Calculations on a Zn vacancy defect (VZn) in hexagonal O₃TiZn with r2SCAN with HSE06 band edges (remark: further charges may be stable) yield a zero phonon line (electron capture at charge +2) of 3.45 eV, a relaxation energy (electron capture at charge +2) of 1.51 eV, an emission peak if radiative (electron capture at charge +2) of 1.95 eV and an emission width at 300 K (electron capture at charge +2) of 0.86 eV. Calculations on C on P's site in BaSi2P2 in P42mc with r2SCAN with HSE06 band edges yield a zero phonon line (electron capture at charge 0) of 1.12 eV, a relaxation energy (electron capture at charge 0) of 0.39 eV, a mean phonon energy (electron capture at charge 0) of 31 meV, a lower bound on the Huang Rhys factor (electron capture at charge 0) of 12.6, a classical barrier to nonradiative capture (electron capture at charge 0) of 0.35 eV and an emission peak if radiative (electron capture at charge 0) of 0.74 eV. With r2SCAN with HSE06 band edges, we obtain for Ge on P's site in AlSiP in P3m1 (site 1c at 2/3 1/3 0.42) a zero phonon line (electron capture at charge 0) of 1.09 eV, a relaxation energy (electron capture at charge 0) of 0.14 eV, a mean phonon energy (electron capture at charge 0) of 47 meV, a lower bound on the Huang Rhys factor (electron capture at charge 0) of 2.9, a classical barrier to nonradiative capture (electron capture at charge 0) of 1.63 eV and an emission peak if radiative (electron capture at charge 0) of 0.95 eV. Calculations on Mg at the Ga position (MgGa) in Ga₆O₁₄Sr₅ in P2₁/c, #14 (site 4e at 0.27 0.09 0.75) with r2SCAN with HSE06 band edges yield a zero phonon line (electron capture at charge 0) of 3.39 eV, a relaxation energy (electron capture at charge 0) of 1.38 eV, a mean phonon energy (electron capture at charge 0) of 51 meV, a lower bound on the Huang Rhys factor (electron capture at charge 0) of 27.3, a classical barrier to nonradiative capture (electron capture at charge 0) of 0.72 eV and an emission peak if radiative (electron capture at charge 0) of 2.00 eV. Calculations on In on Ta's site in Ba2InTaO6 in Fm-3m with r2SCAN with HSE06 band edges (remark: further charges may be stable) yield a zero phonon line (electron capture at charge 0) of 4.80 eV, a relaxation energy (electron capture at charge 0) of 3.85 eV, a mean phonon energy (electron capture at charge 0) of 64 meV, a lower bound on the Huang Rhys factor (electron capture at charge 0) of 60.3 and a classical barrier to nonradiative capture (electron capture at charge 0) of 0.06 eV. With r2SCAN with HSE06 band edges, we obtain for Nb at the Ti position (NbTi) in O₂₀Sn₇Ti₃ in Cmmm, #65 (site 4l at 0 0.5 0.3) (remark: further charges may be stable) a zero phonon line (hole capture at charge 0) of 2.89 eV, a relaxation energy (hole capture at charge 0) of 0.72 eV, a mean phonon energy (hole capture at charge 0) of 83 meV, a lower bound on the Huang Rhys factor (hole capture at charge 0) of 8.7 and an emission peak if radiative (hole capture at charge 0) of 2.17 eV. Calculations on Ga on Si's site in SiB3 in Imma (site 8h at 0 0.15 0.0) with r2SCAN with HSE06 band edges (remark: further charges may be stable) yield a zero phonon line (electron capture at charge 0) of 1.09 eV, a relaxation energy (electron capture at charge 0) of 0.23 eV, a mean phonon energy (electron capture at charge 0) of 84 meV, a lower bound on the Huang Rhys factor (electron capture at charge 0) of 2.7, a classical barrier to nonradiative capture (electron capture at charge 0) of 0.82 eV and an emission peak if radiative (electron capture at charge 0) of 0.86 eV. Calculations on Yb at the Cd position (YbCd) in AgCd₂GaS₄ in I-42m, #121 with r2SCAN with HSE06 band edges yield a zero phonon line (electron capture at charge +1) of 1.06 eV, a relaxation energy (electron capture at charge +1) of 0.16 eV, an emission peak if radiative (electron capture at charge +1) of 0.90 eV and an emission width at 300 K (electron capture at charge +1) of 0.21 eV. With r2SCAN+rVV10 with HSE06 band edges, we obtain for a Ca vacancy defect (VCa) in Ba₂CaTe₃ in P-3m1, #164 a zero phonon line (electron capture at charge +2) of 1.31 eV, a relaxation energy (electron capture at charge +2) of 0.68 eV, a mean phonon energy (electron capture at charge +2) of 10 meV, a lower bound on the Huang Rhys factor (electron capture at charge +2) of 65.9, a classical barrier to nonradiative capture (electron capture at charge +2) of 0.14 eV and an emission peak if radiative (electron capture at charge +2) of 0.63 eV. With r2SCAN+rVV10 with HSE06 band edges, we obtain for O at the F position (OF) in C₈H₄F₃N in P2₁/c, #14 (site 4e at 0.44 0.51 0.36) a zero phonon line (electron capture at charge 0) of 2.92 eV, a relaxation energy (electron capture at charge 0) of 0.83 eV, an emission peak if radiative (electron capture at charge 0) of 2.08 eV and an emission width at 300 K (electron capture at charge 0) of 0.65 eV. Calculations on Al on Si's site in ZrSiO4 in I41/amd with r2SCAN with HSE06 band edges (remark: further charges may be stable) yield a zero phonon line (electron capture at charge 0) of 5.42 eV, a relaxation energy (electron capture at charge 0) of 1.14 eV, a mean phonon energy (electron capture at charge 0) of 63 meV, a lower bound on the Huang Rhys factor (electron capture at charge 0) of 18.3, a classical barrier to nonradiative capture (electron capture at charge 0) of 4.00 eV and an emission peak if radiative (electron capture at charge 0) of 4.28 eV. Calculations on As at the Ge position (AsGe) in Al₃Ge₂O₁₄SbSr₃ in P321, #150 with r2SCAN with HSE06 band edges yield a zero phonon line (hole capture at charge -1) of 3.64 eV, a relaxation energy (hole capture at charge -1) of 1.59 eV, a mean phonon energy (hole capture at charge -1) of 54 meV, a classical barrier to nonradiative capture (hole capture at charge -1) of 0.66 eV, an emission peak if radiative (hole capture at charge -1) of 2.04 eV and an emission width at 300 K (hole capture at charge -1) of 0.78 eV.